DFT results

Crystal  Symmetry  Functional  Mean electron mass [m_e]
C7H7ClO2S  #14  r²SCAN+rVV10  5.70